{"formula": "HfSiO4 (hafnium(IV) silicate)", "sg": "No. 141", "case": "B_Si–B_Si complex", "xc": "HSE", "remark": "the host may rearrange around B_Si–B_Si(0)", "metastable transition level ε(-1/0) measured from the VBM [eV]": 1.74, "metastable transition level ε(-1/0) measured down from the CBM [eV]": 5.50}
{"formula": "wurtzite GaN", "sg": "P63mc", "case": "As on N's site next to interstitial N", "xc": "HSE", "metastable transition level ε(+1/+2) measured from the VBM [eV]": 1.14, "metastable transition level ε(+1/+2) measured down from the CBM [eV]": 2.06}
{"formula": "2H-moly disulfide", "case": "H_i–Cl_S complex", "xc": "HSE", "metastable transition level ε(+1/+2) measured from the VBM [eV]": 0.60, "metastable transition level ε(+1/+2) measured down from the CBM [eV]": 0.83, "metastable transition level ε(0/+1) measured from the VBM [eV]": 0.51, "metastable transition level ε(0/+1) measured down from the CBM [eV]": 0.92}
{"formula": "cubic scandium sesquioxide", "sg": "No. 206", "case": "F_O–F_O complex", "xc": "r²SCAN", "metastable transition level ε(+1/+2) measured from the VBM [eV]": 4.18, "metastable transition level ε(0/+1) measured from the VBM [eV]": 4.27}
{"formula": "monoclinic hafnium(IV) oxide", "case": "Vac_Hf defect", "xc": "PBE0", "metastable transition level ε(-3/-2) measured from the VBM [eV]": 2.63}
{"formula": "beta-gallium sesquioxide", "case": "Vac_Ga–N_O complex", "xc": "HSE", "remark": "N_O–v_Ga can rearrange into a lower defect", "metastable transition level ε(+2/+3) measured from the VBM [eV]": 2.56, "metastable transition level ε(+2/+3) measured down from the CBM [eV]": 1.63, "metastable transition level ε(-1/0) measured from the VBM [eV]": 2.91, "metastable transition level ε(-1/0) measured down from the CBM [eV]": 1.27, "metastable transition level ε(-2/-1) measured from the VBM [eV]": 2.75, "metastable transition level ε(-2/-1) measured down from the CBM [eV]": 1.43}
{"formula": "zinc-blende ZnS", "sg": "F-43m", "case": "vacancy of S next to a vacancy of Zn", "xc": "HSE", "remark": "the host may rearrange around v_S–v_Zn(+2)", "metastable transition level ε(+1/+2) measured from the VBM [eV]": 0.40, "metastable transition level ε(+1/+2) measured down from the CBM [eV]": 2.97}
{"formula": "wurtzite beryllium monoxide", "sg": "No. 186", "case": "Vac_O–Vac_O complex", "xc": "r²SCAN", "remark": "v_O–v_O(+4) may not be converged", "metastable transition level ε(+3/+4) measured from the VBM [eV]": 1.94}
{"formula": "beta-Si3N4", "sg": "P63/m", "case": "C on Si's site next to a vacancy of N", "xc": "r²SCAN", "remark": "C_Si–v_N can rearrange into a lower defect", "metastable transition level ε(+2/+3) measured from the VBM [eV]": 0.46, "metastable transition level ε(+1/+2) measured from the VBM [eV]": -0.18}
{"formula": "4H-SiC", "sg": "P63mc", "case": "Al on Si's site next to interstitial O", "xc": "HSE", "metastable transition level ε(-3/-2) measured from the VBM [eV]": 2.17, "metastable transition level ε(-3/-2) measured down from the CBM [eV]": 0.97}
{"formula": "alpha-aluminum(III) oxide", "sg": "No. 167", "case": "Ga_Al defect", "xc": "HSE", "metastable transition level ε(-1/0) measured from the VBM [eV]": 7.80, "metastable transition level ε(-1/0) measured down from the CBM [eV]": 0.31}